DFT results

BaMg2P2 [P-3m1] was studied in the study of doping limits (r2SCAN+rVV10, against HSE06's band edges), where its p-type doping limit above the valence-band top equals 0.20 eV and its n-type doping limit below the conduction-band bottom equals -0.886 eV.